Computed values

| Formula | Space group | Functional | Extinction coefficient at 193 nm |
|---|---|---|---|
| TlGaCl₆ | C2, #5 | rev-vdW-DF2 | 0.490 |
| Ag₂CdSiS₂Se₂ | C2, #5 | DFT-PBEsol | 1.822 |